Calculated properties

## Fe(OH)3·H2O [No. 7]
r2SCAN+U+rVV10 results
cell volume V (20 atoms): 143.6 Å³
volume per atom: 7.180 Å³

## Pb3Ge2Se5 [No. 166]
PBE results
cell volume (hexagonal axes, 30 atoms): 810.9 Å³
volume per atom: 27.03 Å³

## W3SeS4Te [Cm]
PET-OMat-S+D3(BJ) (machine-learned potential) results
unit cell volume (18 atoms): 349.1 Å³

## SnZn2SrSi [No. 107]
r2SCAN results
volume of the conventional unit cell (10 atoms): 217.6 Å³

## chalcopyrite silver aluminum sulfide [No. 122]
HSE06 results
unit cell volume (Z = 4): 342.4 Å³
volume per atom: 21.40 Å³

## NbVCN [No. 160]
PBE results
unit cell volume (hexagonal axes, Z = 3): 120.8 Å³
volume per atom: 10.07 Å³

## TlPo2 [No. 139]
r2SCAN+rVV10 results
unit cell volume (6 atoms): 239.3 Å³
volume per atom: 39.88 Å³

## Ge [Cmcm]
r2SCAN results
cell volume: 591.2 Å³
number of atoms in the cell: 24
volume per atom: 24.63 Å³

## RbLiGeF6 [P312]
PBEsol results
cell volume: 140.1 Å³
number of formula units Z: 1

## GaCu2Ba [No. 166]
SevenNet-l3i5 (machine-learned potential) results
unit cell volume (hexagonal axes): 276.6 Å³
number of atoms in the cell: 12

## Sc2Ni3CuSi4 [P-4m2]
r2SCAN results
unit cell volume (10 atoms): 137.9 Å³
volume per atom: 13.79 Å³

## Ga3O4 [No. 227]
PBE results
conventional cell volume (Z = 8): 638.7 Å³

## NaCaB5O6(OH)6·5H2O [P-1]
r2SCANh results
cell volume (Z = 2): 668.0 Å³

## titanium tritelluride [No. 11]
rVV10 results
volume of the unit cell: 227.5 Å³
number of formula units Z: 2

## Rb2MgI3Cl [Immm]
r2SCAN+D3(BJ)-ATM results
volume of the unit cell (14 atoms): 532.8 Å³

## Bi2Ni2ZrMg [No. 122]
r2SCAN+rVV10 results
conventional cell volume (Z = 4): 475.3 Å³
volume per atom: 19.80 Å³

## TiPtY2K2O8 [No. 4]
PBEsol results
conventional cell volume (28 atoms): 379.4 Å³
volume per atom: 13.55 Å³

## NaLaOSe [No. 129]
BEEF-vdW results
unit-cell volume (Z = 2): 175.1 Å³
volume per atom: 21.89 Å³

## Cu4NH [No. 215]
PBEsol results
volume of the conventional unit cell: 63.66 Å³
number of atoms in the cell: 6

## SnSi2Ge3N8 [Pm]
PBEsol results
cell volume V: 171.1 Å³
number of atoms in the cell: 14

## Sn5Ge4Si3 [No. 8]
PET-OMat-S (machine-learned potential) results
volume of the conventional unit cell: 669.6 Å³
number of atoms in the cell: 24

## NO4SF [No. 160]
rev-vdW-DF2 results
unit cell volume (hexagonal axes, 21 atoms): 317.7 Å³
volume per atom: 15.13 Å³

## ZrNbNi2Ge2 [Pmn21]
PBEsol results
unit cell volume (12 atoms): 174.5 Å³

## VTaC2 [No. 166]
WC results
volume of the conventional unit cell (hexagonal axes, Z = 3): 119.7 Å³